Simulation summary

At the PBE level, rhombohedral CaGa2As2 (R-3m, #166) shows a conventional cell volume (hexagonal axes) of 356.0 Å³ and a number of formula units Z of 3. According to r2SCAN+D3(BJ), rock-salt AgCl (Fm-3m) has a unit cell volume (8 atoms) of 166.6 Å³. At the PET-MAD-S 1.6 (machine-learned potential) level, rhombohedral KNa2Au3Sb2 (R3m, #160) shows a cell volume (hexagonal axes) of 669.0 Å³ and a number of atoms in the cell of 24. At the LDA level, cubic BaSrTi2O6 (Fm-3m, #225) shows a volume of the conventional unit cell (40 atoms) of 477.0 Å³.